| crystal | space group | functional | colour CIELAB (L*) | colour CIELAB (a*) | colour CIELAB (b*) | colour CIELAB (C*) |
|---|---|---|---|---|---|---|
| sodium tin arsenide (NaSn2As2) | R-3m, no. 166 | r2SCAN+rVV10 | 71 | -2 | 0.00 | 2 |
| platinum gold telluride (Pt2AuTe3) | P-3m1, no. 164 | r²SCAN | 83 | 1 | 0.00 | 1 |
| intermetallic LaRhIr2Ga4 | R-3m, no. 166 | r²SCAN | 76 | -1 | 1 | 2 |
| ruthenium zinc boride (Ru5Zn2B4) | Pbam, no. 55 | r²SCAN | 76 | 1 | 2 | 2 |
| tantalum molybdenum antimonide (Ta6Mo5Sb) | Immm, no. 71 | r²SCAN | 80 | 1 | 2 | 2 |
| intermetallic LaTiIr2Al | I-4m2, no. 119 | r²SCAN | 75 | -2 | -3 | 4 |
| CaMg10Ag2 | Fmmm | r²SCAN | 92 | 0.00 | 0.00 | 1 |
| yttrium scandium telluride (YSc2Te4) | C2/m, no. 12 | r2SCAN+rVV10 | 63 | -5 | 0.00 | 5 |
| ordered Ta0.5Nb0.5Au2 | Cmmm, no. 65 | r²SCAN | 76 | 11 | 1 | 11 |
| intermetallic CoNi2IrAl4 | R-3m, no. 166 | r²SCAN | 73 | 4 | 6 | 8 |
| Mg2NiCu5 | P4/mmm | r²SCAN | 87 | -2 | 13 | 13 |
| intermetallic LaYMg2 | P4/mmm, no. 123 | r²SCAN | 81 | 4 | 1 | 4 |